First-principles data

FeVO3 (P-1) was studied in r²SCAN+U, where its unit cell volume equals 110.7 Å³ and its number of formula units Z equals 2.
Within non-SCC DFTB (tight binding), SiO₂ (silicon(IV) oxide) (Pna2₁, No. 33) is found to have a unit cell volume of 167.2 Å³ and a number of atoms in the cell of 12.